DFT results

| Crystal | Method | Interface energy E_int [J m⁻²] |
|---|---|---|
| Ti₃Pt in contact with N-terminated diamond (001) | r2SCAN meta-GGA | 1.53 |
| Ti₂Pd in contact with AlP (110) | r2SCAN meta-GGA | 0.35 |
| TaGe2 on H-terminated diamond(111) | r2SCAN meta-GGA | 0.81 |
| PdSi in contact with Si (111) | r2SCAN meta-GGA | 1.00 |
| Ca on ZnSe(110) | r2SCAN meta-GGA | -4.57 |
| NbPd₃ in contact with ZnO (101̄0) | r2SCAN meta-GGA | 0.81 |
| Rh2Si on Si(001), with segregated S | r2SCAN meta-GGA | 0.33 |
| Ni₂B in contact with O-terminated diamond (001) | r2SCAN meta-GGA | -0.47 |
| PtTe in contact with Ge (001) | r2SCAN meta-GGA | 0.51 |
| Mo in contact with GaN (101̄0) | r2SCAN meta-GGA | 2.04 |
| Ta₃Sn in contact with GaP (001) | r2SCAN meta-GGA | 0.67 |
| Pd2Si on InAs(110) | r2SCAN meta-GGA | 0.72 |